First-principles data

## GaAlSe3 (Cmc21)
r²SCAN+rVV10 results
EFG tensor eigenvalue Vzz for Ga: 3.31 ×10²¹ V/m²
EFG asymmetry parameter η at the Ga site: 0.80
magnitude of the Ga quadrupole coupling constant: 13.7 MHz
position of the highest-frequency peak in the gallium NQR spectrum: 7.54 MHz
EFG tensor eigenvalue Vzz for Al: -0.50 ×10²¹ V/m²
EFG asymmetry parameter η at the Al site: 0.58

## C2H7CuNO6P2 (P21/c)
r²SCAN+rVV10 results
EFG tensor eigenvalue Vzz for N: -6.53 ×10²¹ V/m²
EFG asymmetry parameter η at the N site: 0.58
magnitude of the N quadrupole coupling constant: 3.23 MHz
position of the highest-frequency peak in the nitrogen NQR spectrum: 2.88 MHz
EFG tensor eigenvalue Vzz for Cu: -15.5 ×10²¹ V/m²
EFG asymmetry parameter η at the Cu site: 0.15

## monoclinic UCd2Tl3Te6 (No. 12)
r²SCAN+rVV10 results
EFG tensor eigenvalue Vzz for Cd: -1.37 ×10²¹ V/m²
EFG asymmetry parameter η at the Cd site: 0.30

## monoclinic ZrNa2S3 (No. 12)
r²SCAN results
EFG tensor eigenvalue Vzz for Zr: -0.57 ×10²¹ V/m²
EFG asymmetry parameter η at the Zr site: 0.46
magnitude of the Zr quadrupole coupling constant: 2.44 MHz
position of the highest-frequency peak in the zirconium NQR spectrum: 0.704 MHz